Calculated properties

Task: estimate the r2SCAN meta-GGA result for CaPtIn3 (space group #62).
Answer: Bader partial charge averaged over Ca sites 1.39 e, Bader partial charge averaged over Pt sites -1.48 e and Bader partial charge averaged over In sites 0.03 e

Q: What does r2SCAN meta-GGA give for V5WMo6 (space group Immm)?
A: The Bader partial charge averaged over V sites is 0.68 e, the Bader partial charge averaged over W sites is -0.34 e and the Bader partial charge averaged over Mo sites is -0.51 e.

Task: estimate the r2SCAN meta-GGA result for Sc6GeTe3Se2 (space group #12).
Answer: Bader partial charge averaged over Sc sites 1.57 e, Bader partial charge averaged over Ge sites -2.16 e, Bader partial charge averaged over Te sites -1.36 e and Bader partial charge averaged over Se sites -1.58 e

Task: estimate the r2SCAN+rVV10 result for Cs3TlU2Se6 (space group #12).
Answer: Bader partial charge averaged over Cs sites 0.78 e, Bader partial charge averaged over Tl sites 0.51 e, Bader partial charge averaged over U sites 1.98 e and Bader partial charge averaged over Se sites -1.13 e

Q: What does r2SCAN meta-GGA give for Y2ScPtGa3Ge2 (space group Amm2)?
A: The Bader partial charge averaged over Y sites is 1.62 e, the Bader partial charge averaged over Sc sites is 1.53 e, the Bader partial charge averaged over Pt sites is -1.70 e, the Bader partial charge averaged over Ga sites is -0.02 e and the Bader partial charge averaged over Ge sites is -1.50 e.

Task: estimate the r2SCAN meta-GGA result for UCuP2 (space group #139).
Answer: Bader partial charge averaged over U sites 1.66 e, Bader partial charge averaged over Cu sites 0.19 e and Bader partial charge averaged over P sites -0.92 e

Q: What does r2SCAN meta-GGA give for Ti3MnCo4 (space group #166)?
A: The Bader partial charge averaged over Ti sites is 1.35 e, the Bader partial charge averaged over Mn sites is 0.31 e and the Bader partial charge averaged over Co sites is -1.09 e.

Q: What does r2SCAN meta-GGA give for CoNi (space group Pnma)?
A: The Bader partial charge averaged over Co sites is 0.14 e and the Bader partial charge averaged over Ni sites is -0.14 e.

Q: What does r2SCAN meta-GGA give for LaMg2Au4Zn (space group R-3m)?
A: The Bader partial charge averaged over La sites is 1.69 e, the Bader partial charge averaged over Mg sites is 1.58 e, the Bader partial charge averaged over Au sites is -1.33 e and the Bader partial charge averaged over Zn sites is 0.47 e.

Q: What does r2SCAN meta-GGA give for Mg3Pt2Au (space group #123)?
A: The Bader partial charge averaged over Mg sites is 1.62 e, the Bader partial charge averaged over Pt sites is -1.74 e and the Bader partial charge averaged over Au sites is -1.38 e.

Q: What does r2SCAN meta-GGA give for scandium monosilicide (space group #63)?
A: The Bader partial charge averaged over Sc sites is 1.45 e and the Bader partial charge averaged over Si sites is -1.45 e.

Q: What does r2SCAN+rVV10 give for HgCdSeS (space group #160)?
A: The Bader partial charge averaged over Hg sites is 0.46 e, the Bader partial charge averaged over Cd sites is 0.91 e, the Bader partial charge averaged over Se sites is -0.54 e and the Bader partial charge averaged over S sites is -0.84 e.